Simulation summary

Within HSE, NaBiTe2 (space group Fd-3m) is found to have a calculated band gap of 1.77 eV.
Within PET-OMat-S (machine-learned potential), H6 Ni1 Rb3 (space group Fm3̄m) is found to have a shear modulus (Hill average) of 12.69 GPa, a Young's modulus (Hill average) of 30.93 GPa, an elastic constant C11 of 38.98 GPa, an elastic constant C12 of 8.01 GPa, an elastic constant C44 of 11.11 GPa and a Poisson's ratio (Hill average) of 0.219.